Calculated properties

compound & space group & theory & remark & bulk over shear modulus & longitudinal sound speed [km/s] & transverse sound speed [km/s] & mean sound speed [km/s] & Debye temperature [K] & minimum lattice thermal conductivity [W/(m K)] \\
\hline
Ca3ZnIn2 & Cmmm & r2SCAN & metallic, and in good metals electrons carry most of the heat & 1.88 & 3.87 & 2.16 & 2.41 & 239 & 0.51 \\
Y9In3C2 & P-3m1 & r2SCAN & metallic, and in good metals electrons carry most of the heat & 1.28 & 4.98 & 3.08 & 3.40 & 344 & 0.72 \\
V7Ga3 & C2/m & r2SCAN & metallic, and in good metals electrons carry most of the heat & 1.91 & 5.97 & 3.32 & 3.69 & 456 & 1.2 \\
KMnP & P4/nmm, tetragonal & r2SCAN & - & 1.35 & 4.52 & 2.76 & 3.05 & 320 & 0.70 \\
As2Eu4O & I4/mmm, tetragonal & r2SCAN+rVV10 & - & 1.64 & 3.83 & 2.23 & 2.47 & 251 & 0.54 \\
Mg5PdZn4 & P4/mmm & r2SCAN & metallic, and in good metals electrons carry most of the heat & 2.31 & 4.60 & 2.41 & 2.69 & 312 & 0.79 \\
C16H8Cl3Cu2N4S4Se4 & P-1, triclinic & r2SCAN+rVV10 & metallic, and in good metals electrons carry most of the heat & 2.54 & 3.22 & 1.63 & 1.83 & 225 & 0.61 \\
Y3Ni7Ga2 & R-3m & r2SCAN & metallic, and in good metals electrons carry most of the heat & 2.14 & 5.34 & 2.86 & 3.20 & 387 & 1.0 \\
In4PdSc5 & P4/mmm, tetragonal & r2SCAN & metallic, and in good metals electrons carry most of the heat & 2.17 & 4.52 & 2.41 & 2.70 & 289 & 0.67 \\
hexagonal Laves phase Cr2Ta & - & r2SCAN & metallic, and in good metals electrons carry most of the heat & 2.96 & 5.72 & 2.76 & 3.10 & 386 & 1.1 \\
O8S2SnZn & R-3, rhombohedral & r2SCAN & - & 2.13 & 5.11 & 2.75 & 3.07 & 401 & 1.1 \\
Ba3PdSr & Pmn21, orthorhombic & r2SCAN+rVV10 & metallic, and in good metals electrons carry most of the heat & 1.94 & 2.39 & 1.32 & 1.48 & 118 & 0.20 \\
Ag2GaMg & Fm-3m, cubic & r2SCAN & metallic, and in good metals electrons carry most of the heat & 3.39 & 3.94 & 1.81 & 2.04 & 236 & 0.64 \\
Sr2HgF6 & Immm & r2SCAN & - & 3.18 & 4.50 & 2.12 & 2.38 & 284 & 0.78 \\
CoGaHo & Pnma, orthorhombic & r2SCAN & metallic, and in good metals electrons carry most of the heat & 1.75 & 4.00 & 2.28 & 2.54 & 290 & 0.70 \\
Au3Ga4La2Zn & P-4m2, tetragonal & r2SCAN & metallic, and in good metals electrons carry most of the heat & 2.59 & 3.88 & 1.96 & 2.19 & 238 & 0.58 \\
In2IrZn & P63/mmc, hexagonal & r2SCAN & metallic, and in good metals electrons carry most of the heat & 2.74 & 4.18 & 2.07 & 2.33 & 262 & 0.67 \\
Ga4MgNiO8 & R3m, rhombohedral & r2SCAN+U & - & 2.25 & 7.38 & 3.90 & 4.36 & 598 & 1.8 \\
Ba3SeTe2 & P-3m1, trigonal & r2SCAN+rVV10 & - & 1.74 & 3.48 & 1.99 & 2.21 & 191 & 0.35 \\
RhPt2Zn5 & I4/mmm & r2SCAN & metallic, and in good metals electrons carry most of the heat & 2.56 & 4.56 & 2.31 & 2.59 & 320 & 0.88 \\
Co2V2O5(SeO3)2 & P21/m & r2SCAN+U & - & 1.67 & 5.23 & 3.02 & 3.35 & 423 & 1.1 \\
RbSe2V & Fddd, orthorhombic & r2SCAN+rVV10 & - & 2.14 & 2.74 & 1.47 & 1.64 & 157 & 0.33 \\
Ru4Sc3Ti & R-3m, rhombohedral & r2SCAN & metallic, and in good metals electrons carry most of the heat & 2.41 & 5.82 & 3.01 & 3.37 & 400 & 1.0 \\
O6PSc & P21/c, monoclinic & r2SCAN & - & 3.82 & 6.21 & 2.74 & 3.09 & 358 & 0.99 \\